In2TiSe5 in P-1 by DFT-HSE06 => theoretical Eg 1.0 eV
Mg3Rh2Cd3(10-17) slab in R3m by DFT-r2SCAN => surface energy per unit area 1.0 J m⁻²
Sr3W2O9(10-2) slab in C2/c, top layer O, then O by DFT-r2SCAN => surface energy per unit area 0.6 J m⁻²
Ba2Pd8P in Amm2 by DFT-r2SCAN => second-order elastic constant C44 37.4 GPa, second-order elastic constant C55 47.5 GPa, second-order elastic constant C66 35.9 GPa